According to SevenNet-0 (machine-learned potential), CoMn₃B₂ (Fmm2) (remark: doubtful: the cell and its end members may not have kept one structure) has an energy relative to the composition-weighted average of Mn₂B and Co₂B in their I4/mcm forms of 20.59 meV atom⁻¹.